Calculated properties

crystal	space group	functional	result
Mn3O5F	P2/m	r2SCAN+U	number of 3d electrons per manganese atom in filled states 4.8; normalized first moment of the occupied Mn 3d projected density of states about EF -4.81 eV; number of 2p electrons per oxygen atom in filled states 5.0; normalized first moment of the occupied O 2p projected density of states about EF -3.99 eV; number of 2p electrons per fluorine atom in filled states 5.6; normalized first moment of the occupied F 2p projected density of states about EF -5.93 eV
Ca3Pt2Si4	C2/m	r2SCAN	number of 5d electrons per platinum atom in filled states 9.2; normalized first moment of the occupied Pt 5d projected density of states about EF -3.94 eV; number of 3p electrons per silicon atom in filled states 3.3; normalized first moment of the occupied Si 3p projected density of states about EF -3.21 eV
MnNi5Zn4	P4/mmm	r2SCAN	number of 3d electrons per manganese atom in filled states 5.7; normalized first moment of the occupied Mn 3d projected density of states about EF -2.86 eV; number of 3d electrons per nickel atom in filled states 9.0; normalized first moment of the occupied Ni 3d projected density of states about EF -2.06 eV; number of 3d electrons per zinc atom in filled states 10; normalized first moment of the occupied Zn 3d projected density of states about EF -7.46 eV
La2Al2I	P63/mmc	r2SCAN+rVV10	number of 5p electrons per iodine atom in filled states 5.1; normalized first moment of the occupied I 5p projected density of states about EF -5.25 eV
Ba2GaUO6	Fm-3m	r2SCAN+U	number of 5p electrons per barium atom in filled states 5.9; occupied Ba 5p band center relative to the valence band maximum -11.64 eV; number of 4s electrons per gallium atom in filled states 0.6; occupied Ga 4s band center relative to the valence band maximum -6.58 eV; number of 4p electrons per gallium atom in filled states 0.8; occupied Ga 4p band center relative to the valence band maximum -4.25 eV
MgZrAu4	C2/m	r2SCAN	number of 4d electrons per zirconium atom in filled states 3.2; normalized first moment of the occupied Zr 4d projected density of states about EF -2.94 eV; number of 5d electrons per gold atom in filled states 9.7; normalized first moment of the occupied Au 5d projected density of states about EF -4.92 eV
C15H18ClIN2O2Pt	P-1	r2SCAN+rVV10	number of 2p electrons per nitrogen atom in filled states 3.4; occupied N 2p band center relative to the valence band maximum -5.55 eV; number of 1s electrons per hydrogen atom in filled states 0.7; occupied H 1s band center relative to the valence band maximum -5.67 eV; number of 5d electrons per platinum atom in filled states 8.2; occupied Pt 5d band center relative to the valence band maximum -2.90 eV
BaEuPBr	R3m	r2SCAN+rVV10	number of 5p electrons per barium atom in filled states 5.9; normalized first moment of the occupied Ba 5p projected density of states about EF -14.08 eV; number of 5d electrons per europium atom in filled states 1.3; number of 4f electrons per europium atom in filled states 6.8; normalized first moment of the occupied Eu 4f projected density of states about EF -0.15 eV; number of 3p electrons per phosphorus atom in filled states 4.4